Simulation summary

Ru2 Sb2 Y1 in I4/mmm by r²SCAN → ε1 at 633 nm 4.9, imaginary permittivity ε″ at 633 nm 17
Sc4CO in Imma by r²SCAN → reflectance trough wavelength 460 nm, dip reflectance 28 %
F6 V1 W1 in R-3 by r2SCAN+U → formation enthalpy -2.8 eV per atom
β-RuP4 in P-1, (22-1) surface, ending in 2 P over Ru3P8 by r²SCAN → surface formation energy 1.6 J m-2
Ba4 Bi1 O1 P1 in I4mm by HSE06 + SOC → ni(600 K) 2.2e+16 per cm³, ni(900 K) 4.4e+17 per cm³
Co3 Ni3 Pd2 in P3m1 by HSE03 → electronic DOS in a window of about ±0.2 eV centered on the Fermi energy 0.507 states/eV per atom, spin polarization near the Fermi level -52.90 %, largest on-site spin moment 2.173 μB
CuAu-ordered copper indium disulfide in P-4m2, ε_biax = +1.6% in the (001) plane by HSE06 → energy at which optical absorption first reaches 10 per micrometre 2.801 eV, reflectance at 589 nm 20.21 %, refractive index at 589 nm 2.618, imaginary refractive index (589 nm) 0.187, refractive index at 193 nm 2.405, imaginary refractive index (193 nm) 1.454; vs lab value: unstrained CuInS2 (chalcopyrite, I-42d): refractive index = 2.6
In1 La3 Ru1 in Pm-3m by r²SCAN → total magnetic moment per atom 0.0 μ_B/atom
Mg1 Pt3 Si1 in Cm by r²SCAN → interband contribution to ε2 at 0.5 eV 64, interband contribution to ε2 at 0.75 eV 51, interband contribution to ε2 at 1 eV 41, interband contribution to ε2 at 1.25 eV 35, interband contribution to ε2 at 1.5 eV 31, interband contribution to ε2 at 2 eV 21
Zn0.625Cd0.375S0.0625Se0.75Te0.1875/Cd0.8125Mg0.1875S on InP(001) by HSE06 + SOC → conduction band step from Zn0.625Cd0.375S0.0625Se0.75Te0.1875 to Cd0.8125Mg0.1875S -0.151 eV, valence band step from Cd0.8125Mg0.1875S to Zn0.625Cd0.375S0.0625Se0.75Te0.1875 0.923 eV, computed band gap of Zn0.625Cd0.375S0.0625Se0.75Te0.1875 1.66 eV, computed band gap of Cd0.8125Mg0.1875S 2.43 eV
In1 Mo1 O4 Zn1 in Imma, T = 600 K by r2SCAN+U → third- to second-order force ratio F3/F2 in percent at classical thermal displacements 24, percent of heat-carrying phonon scattering due to four-phonon processes 9, percent of lattice heat conduction due to interband phonon tunneling 4
In1 Ni1 O6 Sr3 in C2/c by r2SCAN+U → me*[010] 2.8 mₑ, effective mass of electrons along the crystallographic a axis 2.9 mₑ